{"compound": "RbW4S8", "space_group": "P-1, triclinic", "method": "r2SCAN+rVV10", "total magnetic moment [μB/formula unit]": 0.00}
{"compound": "Y2CoMnO6", "space_group": "R-3, rhombohedral", "method": "vdW-DF-cx", "remark": "another spin order may be lower", "total magnetic moment [μB/formula unit]": 4.01}
{"compound": "Tm2Cu3Be", "space_group": "P63/mmc, hexagonal", "method": "DFT-r2SCAN", "remark": "4f moments left out", "total magnetic moment [μB/formula unit]": 0.00}
{"compound": "Li3Bi5I12", "space_group": "R3, rhombohedral", "method": "DFT-r2SCAN", "total magnetic moment [μB/formula unit]": 0.00}